(001) tetragonal inverse spinel SnMg2O4 surface, terminated by a half layer of Mg, with MgSnO4 beneath, from the bulk band edges by HSE06 → surface EA 2.53 eV
(01-15) Fe3V2Ge2 surface (R3m), Ge-terminated, with Fe and V beneath, from the bulk band edges by HSE06 → surface EA 3.75 eV
(010) HgMg2Te3 surface (Cc), MgHgTe2-terminated, with Mg2Te2 beneath, from the bulk band edges by r2SCAN+rVV10 → surface EA 4.15 eV
(110) Au2CsP surface (Cmcm), 8.7-Å-thick slab by BLYP → surface EA 2.32 eV
(0001) ScAgP2S6 surface (P-31c), terminated by 3 S, with P beneath, from the bulk band edges by HSE06 → surface EA 3.83 eV
ZrS2, 2D sheet by r2SCAN → EA 5.23 eV
(001) Tm2SrO4 surface (Pnma), O-terminated, with O and Sr beneath, from the bulk band edges by r2SCAN (remark: 4f levels left out) → surface EA 1.25 eV
(10-11) trigonal Te surface (P3121), Te-terminated, with Te and Te beneath, from the bulk band edges by HSE06 → surface EA 4.56 eV; vs experiment: Te (P3121): surface electron affinity 4.6 eV
(10-10) InNiLa3S7 surface (P63), S-terminated, with S and La beneath, from the bulk band edges by HSE06 → surface EA 3.26 eV
(001) ZrCrCuS4 surface (Imma), Cu-terminated, with Cr2S4 beneath, from the bulk band edges by r2SCAN → surface EA 5.14 eV
(11-21) Bi2CaO6 surface (P-31m), terminated by a half layer of Bi, with O beneath, from the bulk band edges by r2SCAN → surface EA 5.17 eV
(100) BiYSe surface (P4/nmm), 4.2-Å-thick slab by TASK → surface EA 3.21 eV
(001) In2ZnTe3Se surface (P1), terminated by a half layer of In, with Te beneath, from the bulk band edges by HSE06 → surface EA 3.95 eV
AgCuS (Pnma), (100) surface, 15.9 Å film by BLYP+D3 → surface EA 2.62 eV
(001) AgSiTeO6 surface (C2/c), terminated by a half layer of Ag, with 3 O beneath, from the bulk band edges by HSE06 → surface EA 6.03 eV
Ga2Te3, 2D sheet, at the lattice parameters of Sb2Te3 by PBEsol+D3 → EA 4.91 eV
ordered GaSe0.5S0.5 (R3m), 2D sheet, layer number N = 1 by rev-vdW-DF2 (remark: doubtful) → surface EA 3.98 eV
(01-11) Ru2CaBa3O9 surface (P-3m1), CaRu2O6-terminated, with O beneath, from the bulk band edges by HSE06 → surface EA 3.54 eV
(010) α'-Sr2SiO4 surface (Pnma), O-terminated, with Sr2SiO2 beneath, from the bulk band edges by HSE06 → surface EA 0.17 eV
(111) SnSrBa2Se4 surface (P2/m), SnSrBa2Se4-terminated, with SnSrBa2Se4 beneath, from the bulk band edges by r2SCAN+rVV10 → surface EA 2.15 eV
(0001) ordered W0.75Mo0.25S2 surface (P-6m2), S-terminated, with Mo beneath, from the bulk band edges by HSE06 → surface EA 4.22 eV
(010) LaP3O9 surface (C2221), terminated by 2 O, with 2 P beneath, from the bulk band edges by HSE06 → surface EA 3.71 eV
(0001) ordered W0.5Mo0.5S2 surface (P-6m2), S-terminated, with Mo beneath, from the bulk band edges by r2SCAN+rVV10 → surface EA 4.40 eV
K2GeF6 (Fm-3m), (111) surface, 14.2 Å film by r2SCAN+rVV10 → surface EA 1.15 eV